Calculated properties

PET-OMAD-S (machine-learned potential) predicts that InAl4SbAs4 (space group R3m) ((11-20)-plane biaxial strain: +0.5%) (remark: without LO-TO splitting) has a top zone-centre optical mode of 359 1/cm.
r2SCAN with HSE06 band edges predicts that S_O in hexagonal La2O3 (Wyckoff 1a (0, 0, 0), at the chemical potential limit that most favors the defect) (remark: further charges may be stable) has an E_f(q = 0, EF = E_VBM) of 1.09 eV, an E_f(q = -1, EF = E_VBM) of 6.41 eV and an E_f(q = -2, EF = E_VBM) of 11.77 eV.
r2SCAN gives Cu3Si2 (space group R-3m) a number of electrons in occupied 3d states per Cu atom of 9.7, a centroid of the occupied Cu 3d PDOS (EF = 0) of -3.72 eV, a number of electrons in occupied 3p states per Si atom of 3.0 and a centroid of the occupied Si 3p PDOS (EF = 0) of -5.24 eV.
r2SCAN+rVV10 predicts that Ni(SCN)2 (space group C2/m) has a number of electrons in occupied 3d states per Ni atom of 8.4, an occupied Ni 3d band center relative to the valence band maximum of -2.27 eV, a number of electrons in occupied 2p states per C atom of 2.1, an occupied C 2p band center relative to the valence band maximum of -4.83 eV, a number of electrons in occupied 2p states per N atom of 3.7 and an occupied N 2p band center relative to the valence band maximum of -4.66 eV.
r2SCAN predicts that a (1 1 1)-oriented surface of Bi6Zn2Ru8O27 (space group C2) has a surface energy per unit area of 1.01 J m⁻².
r2SCAN+rVV10 gives Sc2S3-type Lu2Se3 a conduction-band density-of-states effective mass of 0.88 m_0, an electron effective density of states (Nc) at 300 K of 2.1e+19 per cm³, an energy distance from the lowest conduction band to the next of 0.00 eV, a hole effective mass of 0.69 m_0, a hole density-of-states effective mass of 1.1 m_0 and an effective density of states for holes at T = 300 K of 2.9e+19 per cm³.
r2SCAN+rVV10 with HSE06 band edges gives Cs_Er in CsErZnSe3 (space group Cmcm) (remark: further charges may be stable) a zero-phonon energy for electron capture at a centre of charge -1 of 1.81 eV, a Franck-Condon shift dFC for capture of an electron by a center of charge -1 of 0.63 eV, an average phonon energy for electron capture in charge state -1 of 16 meV, a lower bound on the electron–phonon coupling strength (Huang–Rhys S) for electron capture at defect charge -1 of 38.5, a classical barrier height Eb for radiationless electron capture at defect charge -1 of 0.54 eV and a vertical emission energy for radiative electron capture by the -1 state of 1.17 eV.
r2SCAN+rVV10 gives Tl2OsCl4F2 (space group C2/m) an average volume of thallium atoms by Bader partitioning of 28.6 Å³, an average volume of osmium atoms by Bader partitioning of 12.9 Å³, an average volume of chlorine atoms by Bader partitioning of 25.8 Å³ and an average volume of fluorine atoms by Bader partitioning of 14.7 Å³.
r2SCAN predicts that CuZnAs2O7 (space group P21/c) has a magnetization M of 0.00 μB/atom.
r2SCAN gives Y10Al3Sb3 (space group P-62m) (remark: metallic, and in good metals electrons carry most of the heat) a ratio of bulk modulus to shear modulus of 1.40, a speed of sound (longitudinal) of 4.98 km s⁻¹, a transverse speed of sound of 3.01 km s⁻¹, an average acoustic velocity of 3.33 km s⁻¹, a θD of 328 K and a minimum lattice contribution to the thermal conductivity of 0.67 W/(m K).
HSE06 predicts that Ag2WS4 (space group I-42m) has a calculated band gap of 2.11 eV.
r2SCAN gives inverse spinel Fe2TiO4 (space group Imma) a magnetization M of 0.08 μB/atom. As measured, Fe2TiO4 (ulvöspinel, Fd-3m) has a saturation moment per atom of 0.029 μB (in a saturating field, approximate; weak net moment of a nominal antiferromagnet).
r2SCAN+U predicts that Mn13Fe11O32 (space group P-1) has an average volume per atom of 11.1 Å³/atom.
r2SCAN+rVV10 gives Ba5SnTe6 (space group C2/m) an average volume of barium atoms by Bader partitioning of 29.5 Å³, an average volume of tin atoms by Bader partitioning of 28.7 Å³ and an average volume of tellurium atoms by Bader partitioning of 53.3 Å³.
r2SCAN predicts that Zr4Sb3 (space group I-43d) has a shear modulus G of 60 GPa and a Young's modulus of 152 GPa.
r2SCAN predicts that PbS2 (space group I4/mcm) has a density ρ of 6.309 g/cm³, an average nearest-neighbor distance of 2.413 angstrom, a cell parameter a of 6.151 angstrom, a c-axis length of 7.549 angstrom and an average distance from the S site to its first coordination shell of 2.070 angstrom.
HSE12 predicts that Ag2CdSiSSe3 (space group Cm) has a Debye temperature (elastic) of 209.5 K.
HSE06 gives v_Se in Si2SeS3 (space group Cm) a (0/−1) charge transition level above the VBM of 3.34 eV and a (0/−1) charge transition level below the CBM of 0.15 eV.
r2SCAN predicts that a (1 1 1)-oriented surface of pyrite-type RhSe2 (top layer 3 Se, then Se) has a surface relaxation Δz of the outer Se atoms (relative to the slab center, outward positive) of -0.24 angstrom.
r2SCAN+U gives Sr3Cr2O8 (space group P1) a mean net atomic charge of Sr from Bader analysis of 1.66 e, a mean net atomic charge of Cr from Bader analysis of 2.08 e and a mean net atomic charge of O from Bader analysis of -1.14 e.
r2SCAN predicts that MgHf3Co4 (space group R-3m) has a μ0M of 0.21 T and a spin polarization at the Fermi level of 64 %.
HSE06 predicts that NaZnSc(SO4)3 (space group R3c) has a calculated band gap of 6.46 eV.
r2SCAN predicts that KHf4N5 (space group R-3m) has a density ρ of 10.57 g/cm³, a ΔE vs. competing phases of 23 meV atom⁻¹, a cohesive energy of the solid of 6.73 eV/atom and a D(EF) of 0.15 per eV per atom.
r2SCAN gives Ti3CSb (space group Cmcm) a density of states at the Fermi energy including spin-orbit interaction of 0.56 per eV per atom.